First-principles data

We ran PBEsol on FeB-type zirconium monogermanide and found that its conventional cell volume (8 atoms) is 146.5 Å³.
When calcium titanium oxide (CaTi2O4) in Cmcm is calculated with r2SCAN, the unit cell volume (28 atoms) is 299.0 Å³.
When mercury zinc hafnium fluoride (HgZn7Hf8F48) in R-3 is calculated with PBE0, the cell volume V (hexagonal axes) is 3116 Å³, the number of atoms in the cell is 192 and the volume per atom is 16.23 Å³.
We ran PBE on GaVC2 in P63mc and found that its unit cell volume (Z = 2) is 100.1 Å³ and its volume per atom is 12.52 Å³.
We ran MACE-MPA-0 (machine-learned potential) on ytterbium platinum silicide (YbPt2Si2) in I4/mmm and found that its unit cell volume (Z = 2) is 172.4 Å³.
When barium scandium oxide (BaSc4O6) in Cmcm is calculated with r2SCAN, the cell volume V (Z = 4) is 554.8 Å³.
We ran PBEsol on bcc molybdenum and found that its unit cell volume (2 atoms) is 30.71 Å³ and its volume per atom is 15.36 Å³.
We ran HSE06 on palmierite-type Nb2Ba3O8 in R-3m and found that its unit cell volume (hexagonal axes) is 681.1 Å³, its number of formula units Z is 3 and its volume per atom is 17.46 Å³.
We ran HISS on In4AlSb5 in R3m and found that its cell volume (hexagonal axes, 30 atoms) is 997.2 Å³.
When cobalt ruthenium silicide (Co2RuSi2) in I4/mmm is calculated with r2SCAN, the unit cell volume (Z = 2) is 121.1 Å³.
When intermetallic MgZr3 in P-6m2 is calculated with MS-PBEl, the unit cell volume is 93.34 Å³ and the number of atoms in the cell is 4.
We ran PBEsol on In2AsSb in Pmn2_1 and found that its conventional cell volume is 250.3 Å³ and its number of formula units Z is 2.
When strontium calcium tin oxide (SrCaSn2O6) in P4/mmm is calculated with PBE, the unit cell volume is 136.7 Å³ and the number of atoms in the cell is 10.
When intermetallic ZrIn3 in I4/mmm is calculated with r2SCAN, the unit cell volume (Z = 4) is 356.5 Å³.
When tantalum aluminum tungsten nitride (Ta2AlWN2) in P2_1/m is calculated with PBEsol, the volume of the unit cell (12 atoms) is 145.9 Å³.
We ran r2SCAN on barium silver oxide (BaAgO2) in P4/mmm and found that its unit cell volume (Z = 1) is 66.96 Å³ and its volume per atom is 16.74 Å³.
When AuK2Br3Cl in Amm2 is calculated with N12, the cell volume (14 atoms) is 473.3 Å³ and the volume per atom is 33.81 Å³.
When IrLi2Br2Cl4 in P-1 is calculated with rev-vdW-DF2, the cell volume (9 atoms) is 195.1 Å³.
When sodium telluride (NaTe) in P6_3/mmc is calculated with HSE06, the volume of the conventional unit cell is 258.8 Å³, the number of atoms in the cell is 8 and the volume per atom is 32.35 Å³.
When ZrHf3C3P in Pmmm is calculated with PBE, the conventional cell volume (Z = 1) is 112.2 Å³.
We ran PBE on molybdenum disulphide in R3m and found that its volume of the unit cell (hexagonal axes) is 196.1 Å³, its number of atoms in the cell is 9 and its volume per atom is 21.79 Å³.
We ran PET-MAD-S 1.6 (machine-learned potential) on ZnAg2GeSe4 in C2 and found that its volume of the unit cell (Z = 2) is 397.1 Å³.
When Mo4VSc2MnNi2Li6O16 in P222 is calculated with r2SCAN+U, the unit cell volume (Z = 1) is 317.4 Å³.
We ran PBEsol on vanadium tungsten arsenide (VWAs2) in Pmc2_1 and found that its unit cell volume is 122.6 Å³ and its number of atoms in the cell is 8.